{"compound": "monoclinic HfSeS", "space_group": "C2/m", "method": "hybrid DFT (HSE06)", "calculated energy gap [eV]": 1.2}
{"compound": "monoclinic Zn₃SSe₂", "space_group": "Cc", "method": "N12-SX", "calculated energy gap [eV]": 2.8}
{"compound": "SnTiS2Se2", "space_group": "P-1", "method": "rev-vdW-DF2", "remark": "doubtful: it relaxed to a cell whose proportions differ from the given one's by over 8%", "calculated energy gap [eV]": 0.0}
{"compound": "2H delafossite silver aluminum oxide", "system": "[0001], [11-20] shear strain component = +6.75%", "method": "r2SCAN0", "remark": "doubtful: the k-points may have missed a band edge, or a crossing of bands", "calculated energy gap [eV]": 3.9, "experiment": "unstrained AgAlO2 (orthorhombic β, Pna21): band gap = 2.95 eV"}
{"compound": "orthorhombic GeO₂ (germania)", "space_group": "Ima2", "method": "hybrid DFT (HSE06)", "calculated energy gap [eV]": 5.7, "experiment": "GeO2 (amorphous): optical gap = 5.63 eV"}
{"compound": "Sc3N2H2", "space_group": "R-3m", "method": "DFT (r2SCAN)", "calculated energy gap [eV]": 0.0}
{"compound": "tetragonal Y₃Ag₂Ga", "space_group": "P4/mmm", "method": "DFT (r2SCAN)", "calculated energy gap [eV]": 0.0}
{"compound": "Cs2CO3", "space_group": "P63/mmc", "method": "hybrid DFT (HSE06)", "calculated energy gap [eV]": 4.9}
{"compound": "tetragonal Ti₄VGa₃", "space_group": "I4/mmm", "method": "DFT (r2SCAN)", "calculated energy gap [eV]": 0.0}
{"compound": "trigonal W₃S₂Se₂Te₂", "space_group": "P3m1", "system": "ordered P3m1 structure with 0% unlike-atom pairs", "method": "r2SCAN+D3(BJ)", "calculated energy gap [eV]": 0.0}
{"compound": "tetragonal Au₂AgNiIn₂", "space_group": "P-4m2", "method": "hybrid DFT (HSE06)", "calculated energy gap [eV]": 0.0}
{"compound": "tetragonal MoSn₂O₆", "space_group": "P4₂/mnm", "method": "hybrid DFT (HSE06)", "calculated energy gap [eV]": 1.6}
{"compound": "rhombohedral RbTlGe₂Cl₆", "space_group": "R3", "method": "DD-RSH-CAM+SOC", "calculated energy gap [eV]": 3.5}
{"compound": "monoclinic BiTiBO₅", "space_group": "C2/c", "method": "hybrid DFT (HSE06)", "calculated energy gap [eV]": 3.2}
{"compound": "Rb2GaBS4", "space_group": "Fddd", "method": "hybrid DFT (HSE06)", "calculated energy gap [eV]": 3.9}
{"compound": "rhombohedral ZnMnTi₂O₆", "space_group": "R3", "method": "DFT (r2SCAN)", "calculated energy gap [eV]": 1.8}
{"compound": "tetragonal Cd₃GeO₅", "space_group": "P4/nmm", "method": "DFT (r2SCAN)", "calculated energy gap [eV]": 1.0}
{"compound": "FrSnBr3", "space_group": "Pm-3m", "method": "hybrid DFT (HSE06)", "calculated energy gap [eV]": 0.7}
{"compound": "YCu4Ga", "space_group": "Cmmm", "method": "DFT (LDA)", "calculated energy gap [eV]": 0.0}
{"compound": "Yb3GeO", "space_group": "Pnma", "method": "hybrid DFT (HSE06)", "calculated energy gap [eV]": 0.0}
{"compound": "orthorhombic ZrNiCu₂", "space_group": "Pmmn", "method": "DFT (r2SCAN)", "calculated energy gap [eV]": 0.0}
{"compound": "orthorhombic K₄Ag₂InAlAs₄", "space_group": "I222", "method": "DD-r2SCANH with spin-orbit coupling", "calculated energy gap [eV]": 1.4}
{"compound": "tetragonal AgCd₂InSe₄", "space_group": "I-42m", "method": "hybrid DFT (HSE06)", "calculated energy gap [eV]": 1.2}
{"compound": "PbZrO3", "space_group": "Amm2", "method": "hybrid DFT (HSE06)", "calculated energy gap [eV]": 3.7}
{"compound": "tetragonal Mg₂ZnO₃", "space_group": "I4/mmm", "system": "uniaxial [001] strain of -0.8%", "method": "DFT (LDA)", "calculated energy gap [eV]": 2.5}
{"compound": "Mg2CdZnTe4", "space_group": "P-4m2", "system": "at 1.5 GPa", "method": "DFT-PBEsol", "calculated energy gap [eV]": 1.6}
{"compound": "tetragonal MgZn₂HgSe₄", "space_group": "I-4", "method": "HSE12s", "calculated energy gap [eV]": 2.0}
{"compound": "trigonal CaAgCrF₆", "space_group": "P-31c", "method": "hybrid DFT (HSE06)", "calculated energy gap [eV]": 5.0}
{"compound": "CsTaSBr4", "space_group": "C2", "method": "hybrid DFT (HSE06)", "calculated energy gap [eV]": 3.1}
{"compound": "trigonal Hf₂ZrSn₂Se₁₀", "space_group": "P-3m1", "system": "ε_biax = -2% in the (0001) plane", "method": "DFT (r2SCAN)", "calculated energy gap [eV]": 0.5}
{"compound": "monoclinic YAl₃O₆", "space_group": "C2/c", "method": "DD-RSH-CAM with spin-orbit coupling", "calculated energy gap [eV]": 8.0}
{"compound": "InAlSe2", "space_group": "C2/c", "method": "hybrid DFT (HSE06)", "calculated energy gap [eV]": 1.0}